crystal & symmetry & functional & result \\
\hline
RbPb2F7 & Cmmm & r2SCAN & n(F 2p) per atom summed over filled states 5.6; F 2p-band center vs. EF (occupied states) -3.97 eV \\
KHoIn₂I₆ & R3, rhombohedral & r2SCAN+rVV10 & n(I 5p) per atom summed over filled states 5.4; occupied I 5p band centre relative to the VBM -2.04 eV \\
V3CoNi12 & P4/mmm & r2SCAN & n(V 3d) per atom summed over filled states 3.9; V 3d-band center vs. EF (occupied states) -2.99 eV; n(Co 3d) per atom summed over filled states 7.7; Co 3d-band center vs. EF (occupied states) -2.91 eV; n(Ni 3d) per atom summed over filled states 8.8; Ni 3d-band center vs. EF (occupied states) -2.51 eV \\
BaPdAuGaSn & P4/nmm & r2SCAN & n(Ga 4s) per atom summed over filled states 1.5; Ga 4s-band center vs. EF (occupied states) -5.97 eV; n(Ga 4p) per atom summed over filled states 2.4; Ga 4p-band center vs. EF (occupied states) -2.83 eV; n(Sn 5s) per atom summed over filled states 1.6; Sn 5s-band center vs. EF (occupied states) -7.42 eV \\
MnFePt₃ & C2/c, monoclinic & r2SCAN & n(Mn 3d) per atom summed over filled states 5.5; Mn 3d-band center vs. EF (occupied states) -3.15 eV; n(Fe 3d) per atom summed over filled states 6.4; Fe 3d-band center vs. EF (occupied states) -3.99 eV; n(Pt 5d) per atom summed over filled states 9.1; Pt 5d-band center vs. EF (occupied states) -3.58 eV \\
HfPtGe & Pnma, orthorhombic & r2SCAN & n(Hf 5d) per atom summed over filled states 3.1; Hf 5d-band center vs. EF (occupied states) -3.01 eV; n(Pt 5d) per atom summed over filled states 8.9; Pt 5d-band center vs. EF (occupied states) -4.34 eV; n(Ge 4s) per atom summed over filled states 1.3; Ge 4s-band center vs. EF (occupied states) -10.11 eV \\
Ba2InNbO6 & P4/mmm & r2SCAN & n(Ba 5p) per atom summed over filled states 5.9; occupied Ba 5p band centre relative to the VBM -11.61 eV; n(In 5s) per atom summed over filled states 0.5; occupied In 5s band centre relative to the VBM -5.90 eV; n(In 5p) per atom summed over filled states 0.7; occupied In 5p band centre relative to the VBM -3.95 eV \\
CsRaNbS4 & P21/m & r2SCAN+rVV10 & n(Cs 5p) per atom summed over filled states 6.0; occupied Cs 5p band centre relative to the VBM -7.20 eV; n(Nb 4d) per atom summed over filled states 3.9; n(S 3p) per atom summed over filled states 4.8; occupied S 3p band centre relative to the VBM -1.51 eV \\